Calculations on CaInY in P3m1 with DFT (r2SCAN) (remark: metallic, and in good metals electrons carry most of the heat) yield a B/G of 1.43, a longitudinal acoustic velocity of 4.30 km/s, a transverse sound velocity of 2.59 km/s, a mean sound speed of 2.86 km/s, a Debye temperature of 276 K and a minimum lattice thermal conductivity κ_min of 0.55 W m⁻¹ K⁻¹.
With DFT (r2SCAN), we obtain for La2Pt5Si in Imm2 a density of states at the Fermi energy including spin-orbit interaction of 0.26 per eV per atom and a cohesive energy with SOC of 5.82 eV atom⁻¹.
With DFT (r2SCAN), we obtain for Mg2Ti in P-3m1 a bare Drude plasma energy of 3.51 eV, a minimum principal-axis bare plasma energy ħω_p,min of 1.24 eV, a lowest bulk plasmon energy of 12.93 eV, a LSPR quality factor −ε′/ε″ (λ = 633 nm) of 1.2, a solar absorptance αs (opaque) of 26 % and a visible light transmittance of a 10 nm film of 19 %.
With r²SCAN+U, we obtain for BrCe2LaO4 in P2/m a local magnetic moment on Ce of 0.90 Bohr magnetons.